Simulation summary

| crystal | space group | case | functional | ΔH_f (E_F = E_VBM + E_g/2) [eV] |
|---|---|---|---|---|
| MgMoO4·H2O | P-1, #2 | Mo(Mg) center, optimal growth conditions for forming the defect | r2SCAN with HSE06 band edges | 1.16 |